First-principles data

Formula  Symmetry  Case  Functional  Result
Hf2OCl5  I4/mmm  -  DFT-r2SCAN  density of electronic states g(E) within roughly 0.2 eV on either side of the Fermi level 0.321 states/eV per atom
(110)-oriented IrW surface  P4/mmm, #123  5.8 Å film  r²SCAN+SOC  density of electronic states g(E) within roughly 0.2 eV on either side of the Fermi level 0.920 states/eV per atom
GaCoLa2Sb  P4/mmm, #123  -  DFT-r2SCAN  density of electronic states g(E) within roughly 0.2 eV on either side of the Fermi level 0.424 states/eV per atom
ZnLa  Pm-3m, #221  on the lattice of LuZn  DFT (LDA)  density of electronic states g(E) within roughly 0.2 eV on either side of the Fermi level 0.864 states/eV per atom; Fermi velocity averaged over the Fermi surface 5.529 10⁵ m/s